PET-OMat-S (machine-learned potential) gives ordered CdSe0.4Te0.6 (Immm) a unit cell volume of 536.0 Å³ and a number of atoms in the cell of 20. GGA-PBEsol gives HfHgS2 (P3m1) a cell volume (4 atoms) of 98.29 Å³. r²SCAN predicts that Sr2RhIrGa4 (Amm2) has a volume of the unit cell (16 atoms) of 341.9 Å³. MACE-MPA-0 (machine-learned potential) gives LaI (P63/mmc) a cell volume V (4 atoms) of 133.6 Å³ and a volume per atom of 33.40 Å³. r²SCAN predicts that Sc2PO (R-3m) has a cell volume V (hexagonal axes, Z = 3) of 175.9 Å³. DFT-LDA gives RuNiSi4 (P4/mmm) a conventional cell volume (Z = 1) of 82.27 Å³. PBE+U gives Ba4Ni6WO16 (I-4m2) a cell volume of 982.8 Å³, a number of formula units Z of 2 and a volume per atom of 18.20 Å³. r²SCAN predicts that Be5Te3Se2 (I-4m2) has a volume of the unit cell of 407.6 Å³ and a number of formula units Z of 2.